{"formula": "Rb4RuH6", "sg": "R-3c", "case": "Mössbauer signal from 99Ru nuclei", "xc": "r2SCAN", "Ru IS vs. Ru metal [mm/s]": -0.40, "Mössbauer quadrupole coupling of ruthenium [mm/s]": -0.02, "V_zz(Ru) [×10²¹ V/m²]": -0.26, "asymmetry parameter η of the Ru EFG tensor": 0.00}
{"formula": "Fe4RuRh15", "sg": "P4/mmm", "case": "Mössbauer signal from 99Ru nuclei", "xc": "r2SCAN", "Ru IS vs. Ru metal [mm/s]": -0.08, "Mössbauer quadrupole coupling of ruthenium [mm/s]": -0.04}